Simulation summary

[DFT-r2SCAN] Gd3AsS2 [P-3m1]: volume of the conventional unit cell = 138.3 Å³, number of formula units Z = 1
[DFT-PBEsol] Li3Ti4C [R-3m]: cell volume (hexagonal axes) = 392.6 Å³, number of formula units Z = 3, volume per atom = 16.36 Å³
[DFT-HSE06] Ag2CdSnSTe3 [Cc]: volume of the conventional unit cell (32 atoms) = 1010 Å³
[PET-OMat-S (machine-learned potential)] HfZrTi4N6 [C2]: unit cell volume (Z = 2) = 251.2 Å³
[SOGGA] Mo2B3 [Cmcm]: cell volume (20 atoms) = 183.8 Å³
[DFT (LDA)] Mg2PbGeO4 [Cm] (remark: doubtful: the cell isn't fully relaxed): unit-cell volume (16 atoms) = 196.5 Å³
[DFT (LDA)] GaAlAs2 [Pmc21]: volume of the unit cell (8 atoms) = 177.9 Å³, volume per atom = 22.23 Å³
[MS-PBEl] LaLuGeN2O2 [P3m1]: unit-cell volume (7 atoms) = 117.0 Å³
[DFT-r2SCAN] Hf4N3 [R-3m]: unit cell volume (hexagonal axes, 21 atoms) = 277.8 Å³
[Hartree-Fock] HgZn2SSe2 [P3m1]: cell volume = 154.6 Å³, number of formula units Z = 1
[DFT-PBEsol] BaCr2O5 [Pmmn]: unit cell volume (16 atoms) = 220.2 Å³
[DFT-PBEsol] In5AlN4P2 [P3m1]: cell volume V = 209.8 Å³, number of formula units Z = 1